Computed values

Formula; Space group; Method; Remark; Result
ZnCdSn2O6; R3; MACE-MPA-0 (machine-learned potential); -; "unit cell volume (hexagonal axes) 379.7 Å³; number of formula units Z 3; volume per atom 12.66 Å³"
Cd2Zn5S5Te2; R3m; Stillinger-Weber (force field); -; "unit cell volume (hexagonal axes) 995.8 Å³; number of formula units Z 3"
hexagonal YAlSi; P-62m; r²SCAN; -; "unit-cell volume 175.4 Å³; number of atoms in the cell 9; volume per atom 19.48 Å³"
SrTiF6; R-3; r²SCAN; -; "volume of the unit cell (hexagonal axes) 472.4 Å³; number of atoms in the cell 24; volume per atom 19.68 Å³"
CdCo3O4; Pm; GGA-PBEsol; not the ground state; cell volume V (8 atoms) 95.57 Å³
orthorhombic lithium zirconate; Fddd; r²SCAN; -; unit cell volume (Z = 16) 1001 Å³
hexagonal Zr5In; P-62m; PET-OMat-S (machine-learned potential); -; "conventional cell volume 138.1 Å³; number of formula units Z 1"
RuPb2H6; Fm-3m; r2SCANh; -; cell volume V (36 atoms) 420.5 Å³
BaAgSb; P63/mmc; r²SCAN; -; "unit cell volume 190.9 Å³; number of atoms in the cell 6"
monoclinic Cs5H3I2; C2/m; r2SCAN+rVV10; -; "unit cell volume (Z = 2) 828.6 Å³; volume per atom 41.43 Å³"
trigonal MgHg3Se2Te2; P3m1; GGA-PBEsol; -; "unit cell volume 251.7 Å³; number of formula units Z 1"
rhombohedral Tl2AgPu3O12; R-3m; r2SCAN+U; -; "unit cell volume (hexagonal axes) 878.6 Å³; number of formula units Z 3; volume per atom 16.27 Å³"
cubic NaBa2AlO4; P2_13; HSE; -; "cell volume (Z = 4) 551.7 Å³; volume per atom 17.24 Å³"
tetragonal MgZnCuInS4; I-4; MACE-MPA-0 (machine-learned potential); -; "unit cell volume (Z = 2) 349.2 Å³; volume per atom 21.83 Å³"
monoclinic Nb2Mo3S7Se3; Cm; rVV10; -; "volume of the unit cell (30 atoms) 595.4 Å³; volume per atom 19.85 Å³"
Ti5Al2C3; R-3m; DFT-LDA; -; "cell volume (hexagonal axes, Z = 3) 377.8 Å³; volume per atom 12.59 Å³"